Simulation summary

Ir3GeB [P21/m] by r²SCAN => E_hull 99 meV per atom, cohesive energy Ec 6.44 eV atom⁻¹, DOS at the Fermi level 0.35 per eV per atom, unrenormalised electronic heat capacity coefficient 4.10 mJ/(mol K²), mass per unit volume 16.77 g/cm3, formation energy with SOC -0.135 eV atom⁻¹
BaRu2Ge2 [Fddd], +3% biaxial strain in the (010) plane by PBEsol+DMFT => electronic specific heat coefficient Cel/T 4.040 mJ/(mol K²)
Ca2BaAs2 [P-3m1] by PET-OMAD-S (machine-learned potential) => lowest zone-centre optic mode frequency (negative when imaginary) 74.32 cm⁻¹, coefficient of linear expansion at 300 K averaged over the three principal axes 16.76 ×10⁻⁶ K⁻¹, CTE perpendicular to c at 300 K 22.47 ×10⁻⁶ K⁻¹, linear thermal expansion coefficient parallel to the c axis at 300 K 5.351 ×10⁻⁶ K⁻¹, Grüneisen constant γ at 300 K 1.431, molar heat capacity at constant pressure and 300 K 122.70 J/(mol K)
V6AuGa [C2/m] by r²SCAN => E_hull 102 meV per atom, cohesive energy Ec 4.38 eV atom⁻¹, DOS at the Fermi level 0.76 per eV per atom, unrenormalised electronic heat capacity coefficient 14.40 mJ/(mol K²), mass per unit volume 8.47 g/cm3, formation energy with SOC -0.113 eV atom⁻¹
SrMg2Au2 [P4/mmm] by r²SCAN => E_hull 59 meV per atom, cohesive energy Ec 3.02 eV atom⁻¹, DOS at the Fermi level 0.52 per eV per atom, unrenormalised electronic heat capacity coefficient 6.15 mJ/(mol K²), mass per unit volume 7.42 g/cm3, formation energy with SOC -0.615 eV atom⁻¹
CuPdPtS4 [Imma] by r²SCAN => E_hull 32 meV per atom, cohesive energy Ec 4.02 eV atom⁻¹, DOS at the Fermi level 0.24 per eV per atom, unrenormalised electronic heat capacity coefficient 3.92 mJ/(mol K²), mass per unit volume 6.60 g/cm3, formation energy with SOC -0.380 eV atom⁻¹
Ta5Ge3 [I4/mcm] by r²SCAN => isochoric heat capacity CV at T = 50 K 60.0 J/(mol K), isochoric heat capacity CV at T = 100 K 130.4 J/(mol K), isochoric heat capacity CV at T = 200 K 176.8 J/(mol K), isochoric heat capacity CV at T = 298 K 188.8 J/(mol K), isochoric heat capacity CV at T = 600 K 196.8 J/(mol K), isochoric heat capacity CV at T = 1000 K 198.4 J/(mol K)
tetragonal lanthanum dicarbide (LaC2) [I4/mmm] by r²SCAN => E_hull 0.0 meV per atom, cohesive energy Ec 6.71 eV atom⁻¹, DOS at the Fermi level 0.33 per eV per atom, unrenormalised electronic heat capacity coefficient 2.34 mJ/(mol K²), mass per unit volume 5.26 g/cm3; vs measured: density = 5.3 g/cm³ (C11 type, tetragonal)
Mn2NiPt9 [P4/mmm] by r²SCAN => E_hull 10 meV per atom, cohesive energy Ec 5.55 eV atom⁻¹, DOS at the Fermi level 0.90 per eV per atom, unrenormalised electronic heat capacity coefficient 25.4 mJ/(mol K²), mass per unit volume 18.04 g/cm3, formation energy with SOC -0.350 eV atom⁻¹
SnRh5 [Cmmm] by r²SCAN => E_hull 36 meV per atom, cohesive energy Ec 5.23 eV atom⁻¹, DOS at the Fermi level 1.13 per eV per atom, unrenormalised electronic heat capacity coefficient 16.02 mJ/(mol K²), mass per unit volume 11.98 g/cm3, formation energy with SOC -0.155 eV atom⁻¹
MgTa2Ir3 [P4/mmm] by r²SCAN => E_hull 56 meV per atom, cohesive energy Ec 7.11 eV atom⁻¹, DOS at the Fermi level 0.62 per eV per atom, unrenormalised electronic heat capacity coefficient 8.82 mJ/(mol K²), mass per unit volume 17.01 g/cm3, formation energy with SOC -0.611 eV atom⁻¹
SnIn2Mg [P4mm] by r²SCAN => cohesive energy Ec 2.46 eV atom⁻¹, DOS at the Fermi level 0.42 per eV per atom, unrenormalised electronic heat capacity coefficient 4.00 mJ/(mol K²), mass per unit volume 6.18 g/cm3, formation energy with SOC -0.017 eV atom⁻¹
Co4ZrY [F-43m] by r²SCAN => E_hull 77 meV per atom, cohesive energy Ec 4.91 eV atom⁻¹, DOS at the Fermi level 0.65 per eV per atom, unrenormalised electronic heat capacity coefficient 9.24 mJ/(mol K²), mass per unit volume 7.89 g/cm3
Ga3Cu2NiZr2Sc [Amm2] by r²SCAN => E_hull 23 meV per atom, cohesive energy Ec 4.61 eV atom⁻¹, DOS at the Fermi level 0.66 per eV per atom, unrenormalised electronic heat capacity coefficient 13.95 mJ/(mol K²), mass per unit volume 7.20 g/cm3
RhSrGeSi2 [I4mm] by r²SCAN => E_hull 43 meV per atom, cohesive energy Ec 4.71 eV atom⁻¹, DOS at the Fermi level 0.35 per eV per atom, unrenormalised electronic heat capacity coefficient 4.20 mJ/(mol K²), mass per unit volume 5.66 g/cm3
AlMnCrTi [F-43m] by r²SCAN => E_hull 75 meV per atom, cohesive energy Ec 3.95 eV atom⁻¹, DOS at the Fermi level 0.44 per eV per atom, unrenormalised electronic heat capacity coefficient 4.16 mJ/(mol K²), mass per unit volume 5.45 g/cm3